Ti4Cu5Ni [P4/mmm] by MACE-MPA-0 (machine-learned potential) => unit cell volume (10 atoms) 139.8 Å³
LuRhIn5 [P4/mmm] by MACE-MPA-0 (machine-learned potential) => unit cell volume 161.2 Å³, number of formula units Z 1
Nd2Te3 (neodymium(III) telluride) [Pnma] by revTPSS => unit cell volume (20 atoms) 642.8 Å³
chalcopyrite CuInS2 [I-42d] by GGA-PBEsol => unit cell volume 332.4 Å³, number of formula units Z 4
La3Rh8Bi [R3m] by r²SCAN => unit cell volume (hexagonal axes, 36 atoms) 667.8 Å³, volume per atom 18.55 Å³
CsBiGeS4 [P2_1/c] by AM05 => unit cell volume 818.4 Å³, number of formula units Z 4
Pb3ZrSn2O9 [Pmm2] by GGA-PBE => unit cell volume 217.7 Å³, number of formula units Z 1
KAcCl4 [P4/mmm] by GGA-PBEsol => unit cell volume (6 atoms) 178.0 Å³
Mn2CO [R-3m] by LDA => unit cell volume (hexagonal axes) 101.2 Å³, number of formula units Z 3, volume per atom 8.430 Å³
HfNi5Sb [P4/mmm] by r²SCAN => unit cell volume (7 atoms) 98.14 Å³, volume per atom 14.02 Å³
Sn3S2Se4 [P-3m1] by rVV10 => unit cell volume 232.7 Å³, number of atoms in the cell 9
LaCN2F [P21/m] by PET-OMAD-S (machine-learned potential) => unit cell volume (10 atoms) 137.4 Å³
HfCu3Se4 [P-43m] by PET-MAD-S 1.6 (machine-learned potential) => unit cell volume (Z = 1) 183.9 Å³
Sc3CSb [Cmcm] by r²SCAN => unit cell volume 380.2 Å³, number of formula units Z 4
CaLaCoCu [C2] by r²SCAN => unit cell volume 181.1 Å³, number of formula units Z 2
antifluorite rubidium sulfide by HSE => unit cell volume 471.4 Å³, number of formula units Z 4, volume per atom 39.28 Å³